Computed values

Q: What does PET-MAD-S 1.6 (machine-learned potential) give for Al4N3P in #156?
A: The unit-cell volume (8 atoms) is 99.19 Å³.

Task: estimate the HSE06 result for FeCu2Al4 in I4/mmm.
Answer: conventional cell volume (Z = 2) 193.0 Å³

Q: What does r2SCAN+SOC give for AgZr2Sn in I4/mmm?
A: The unit cell volume is 166.8 Å³ and the number of atoms in the cell is 8.

Task: estimate the LDA result for SnPbGe2 in #115.
Answer: unit cell volume 116.5 Å³ and number of formula units Z 1

Task: estimate the r2SCAN result for Ba4ZnCdAs4 in #8 (remark: doubtful: this method may have relaxed the cell to another structure than the given one).
Answer: cell volume V 653.3 Å³, number of atoms in the cell 20 and volume per atom 32.66 Å³

Q: What does r2SCAN give for NbMo2O8 in #8?
A: The volume of the unit cell is 304.7 Å³ and the number of atoms in the cell is 22.

Task: estimate the PBEsol result for TiFe6Ge6 in #71.
Answer: unit cell volume (26 atoms) 334.4 Å³

Task: estimate the r2SCAN result for ThCoBi in F-43m.
Answer: cell volume (12 atoms) 287.3 Å³ and volume per atom 23.94 Å³

Q: What does PBE give for NbAs in Fm-3m?
A: The volume of the unit cell (8 atoms) is 146.6 Å³.

Task: estimate the PBEsol result for LaYBiO2 in #123.
Answer: unit cell volume (Z = 2) 212.0 Å³

Q: What does HSE06 give for KCuSe in #194?
A: The volume of the unit cell is 148.0 Å³ and the number of formula units Z is 2.

Q: What does PBE give for hexagonal close-packed Nb?
A: The conventional cell volume (2 atoms) is 37.25 Å³.

Q: What does HSE06 give for Fr2TeCl6 in #225?
A: The unit-cell volume is 1286 Å³, the number of formula units Z is 4 and the volume per atom is 35.73 Å³.

Task: estimate the r2SCAN+rVV10 result for Cu2InAlTe4 in #121.
Answer: unit cell volume (16 atoms) 454.6 Å³ and volume per atom 28.41 Å³

Q: What does LAK give for GaAl3N3As in R3m?
A: The unit cell volume (hexagonal axes) is 321.5 Å³ and the number of formula units Z is 3.

Q: What does rVV10 give for NiPTe in #156?
A: The unit cell volume (Z = 1) is 58.26 Å³.